DFT results

With HSE06 hybrid DFT, we obtain for ordered K0.5Li0.5HgBr3 [R-3, rhombohedral] a computed energy gap of 3.49 eV.
With GW (G0W0 from PBE), we obtain for Ba2PCl [R-3m, rhombohedral] a computed energy gap of 2.03 eV.
With HSE06 hybrid DFT, we obtain for AlTaO4 [C2/m] a computed energy gap of 5.78 eV.
With r2SCAN meta-GGA, we obtain for IrB2 [Pmmn, orthorhombic] a computed energy gap of 0.00 eV.
Experiment gives SrTaO2N (I4/mcm) a band gap of 2.1 eV. With r2SCAN meta-GGA, we obtain for SrTaO2N [Cc] a computed energy gap of 1.65 eV.
When CdSe (P63mc) is measured, the band gap is 1.7 eV (bulk). Calculations on wurtzite CdSe with GGA-PBEsol yield a computed energy gap of 0.54 eV.
Calculations on Sr2Mn2O5 [Pbam, orthorhombic] with HSE06 hybrid DFT yield a computed energy gap of 3.15 eV.
With HSE06 hybrid DFT, we obtain for Ba4Cd4Ge19 [I-43m, cubic] a computed energy gap of 0.43 eV.
With r2SCAN meta-GGA, we obtain for BaCaSn3 [Cmce] a computed energy gap of 0.00 eV.
With r2SCAN meta-GGA, we obtain for TbAl4 [Imma, orthorhombic] (remark: 4f levels left out) a computed energy gap of 0.00 eV.
With HSE06 hybrid DFT, we obtain for KBi3O4Cl2 [Cmcm, orthorhombic] a computed energy gap of 3.64 eV.
With r2SCAN meta-GGA, we obtain for Sr2LaSbO6 [P21/c, monoclinic] a computed energy gap of 4.49 eV.